formula; space group; functional; result
triclinic PbMg8Zn3Te12; P1; r2SCAN+rVV10; "unit cell volume 790.8 Å³; number of formula units Z 1"
orthorhombic Au3Si; Pmm2; HSE06; unit cell volume (Z = 1) 69.95 Å³
tetragonal Ba2SnTiO6; P4/mmm; CHGNet 0.3.0+D3(BJ) (machine-learned potential); volume of the unit cell (10 atoms) 136.7 Å³
rhombohedral GaTi32O16; R3m; r2SCAN; "cell volume (hexagonal axes) 1805 Å³; number of formula units Z 3"
HfRh3; Pm-3m; optB88-vdW; "cell volume V 61.16 Å³; number of formula units Z 1"
monoclinic In3AlAs2SbP; Cm; r2SCAN+rVV10; "unit-cell volume 439.9 Å³; number of formula units Z 2"
trigonal NbZr2N3; P-3m1; PET-OMAD-S (machine-learned potential); cell volume (Z = 1) 68.02 Å³
cubic NaBaHgBi; F-43m; B3LYP; volume of the unit cell (Z = 4) 574.2 Å³
delta-TiN; -; GFN1-xTB (tight binding); "unit cell volume 73.50 Å³; number of formula units Z 4; volume per atom 9.188 Å³"
orthorhombic ZrTiCo11; Imm2; r2SCAN; unit cell volume (Z = 2) 314.1 Å³
rock-salt CsBr; Fm-3m; r2SCAN; "unit cell volume 392.4 Å³; number of formula units Z 4"
cubic MgPtSi; F-43m; r2SCAN; conventional cell volume (Z = 4) 208.4 Å³
tetragonal CrMnAl; I4mm; mBEEF; "unit-cell volume (Z = 2) 69.38 Å³; volume per atom 11.56 Å³"
triclinic K2PbO2; P-1; r2SCAN+rVV10; conventional cell volume (20 atoms) 436.0 Å³
hexagonal HfRhGa; P-62m; PBE; cell volume (9 atoms) 152.0 Å³
Magnéli phase V8O15; -; r2SCAN+U; "volume of the unit cell 462.3 Å³; number of formula units Z 2; volume per atom 10.05 Å³"